DFT results

Formula & Symmetry & Method & Formation energy [eV/atom] \\
\hline
Ra2SeS & R-3m & r2SCAN+rVV10 & -2.27 \\
Rb$_2$InBr$_5$ & P4/mmm & SOGGA11 & -1.27 \\
Mg$_5$Ag$_{12}$Al$_2$ & C2/m & DFT (r2SCAN) & -0.10 \\
ordered Na$_{0.5}$K$_{0.5}$Br & Fm$\bar{3}$m & RPA@r2SCAN & -1.87 \\